Calculated properties

LuRhAs in P-62m, No. 189; DFT-r2SCAN; net magnetic moment 0.00 μB/formula unit
La3Th4Ga3 in P4/mbm, No. 127; DFT-r2SCAN; total spin moment 0.00 μB per formula unit
Y3CuP3 in P6_3/mmc, No. 194; DFT-r2SCAN; total magnetization per formula unit 0.00 μ_B
La(CN2)Cl in P2_1/m, No. 11; r2SCAN+rVV10; magnetic moment per formula unit 0.00 μB
LaMn2Ga2C in P4/mmm, No. 123; DFT-r2SCAN (remark: another spin order may be lower); magnetic moment 5.23 μB per formula unit
Mn2ZnAs2 in P-3m1, No. 164; optB86b-vdW (remark: in its own antiferromagnetic order); total magnetic moment per formula unit 0.00 μB
TcAlGe in Fdd2; DFT-r2SCAN; magnetic moment 0.00 μB/formula unit
BiCrVO6 in P42nm; PBE+U; magnetic moment per formula unit 0.00 μB
Mg3Al2N4 in C2/c; r2SCAN+rVV10; net moment 0.00 μB/formula unit
PbCoMnF6 in R3, No. 146; DFT-HSE06; total spin moment 2.00 μB per formula unit
Yb2Cu2O5 in Pna2_1, No. 33; DFT-r2SCAN; magnetic moment per formula unit 0.00 μB
KNaNpCl6 in Cm, No. 8; DFT-r2SCAN (remark: another spin order may be lower); magnetic moment 3.00 μB per formula unit
CuFeBr4 in Cmmm, No. 65; rSCAN (remark: another spin order may be lower); total magnetization per formula unit 4.73 μ_B
K2PdTeO5 in Imma, No. 74; DFT-r2SCAN; magnetic moment per formula unit 0.00 μB
BiCu2SbS4 in Pmn21; r2SCAN+rVV10; magnetic moment per formula unit 0.00 μB
BiCo2GaO5 in Aem2; r2SCAN+U+rVV10; total magnetic moment 0.00 μB/formula unit